Q: What does r²SCAN+rVV10 with HSE06 band edges give for a cubic Nb₃Al₂C(110)/monoclinic ZrS₃(001) stack (remark: this method failed a lab check: a barrier's change between two metals on one substrate)?
A: The n-type barrier height is 0.10 eV and the p-type barrier height is 1.86 eV.

Task: estimate the r²SCAN+rVV10 with HSE06 band edges result for Fm-3m ErSb(100) on Fm-3m Rb2TeCl6(100) (remark: this method failed a lab check: a barrier's change between two metals on one substrate; 4f levels left out).
Answer: n-type barrier height 1.08 eV and p-type barrier height 1.99 eV